Calculated properties

Calculations on Mg₃MoO₆ (R3, #146) with DFT (r2SCAN) yield a degree of cancellation of the positive thermal expansivity contribution by negative-γ phonon modes at T = 300 K (r2SCAN meta-GGA) of 0.00 % and a fully quasi-harmonic mean linear thermal expansivity at T = 300 K computed with r2SCAN of 10.0 ppm/°C.
Calculations on MgNi (Pm3̄m, #221) with DFT (r2SCAN) yield a degree of cancellation of the positive thermal expansivity contribution by negative-γ phonon modes at T = 300 K (r2SCAN meta-GGA) of 0.00 %, a fully quasi-harmonic mean linear thermal expansivity at T = 300 K computed with r2SCAN of 16.2 ppm/°C and an estimated high-T (∂P/∂T)_V from r2SCAN of 4.54 MPa/K.
With DFT (r2SCAN), we obtain for CrN₂ (P6₃/mmc, #194) a degree of cancellation of the positive thermal expansivity contribution by negative-γ phonon modes at T = 300 K (r2SCAN meta-GGA) of 0.00 %, a fully quasi-harmonic mean linear thermal expansivity at T = 300 K computed with r2SCAN of 3.7 ppm/°C and a relaxation strength for thermoelastic damping (TED) at 300 K from r2SCAN of 4.05 parts per thousand.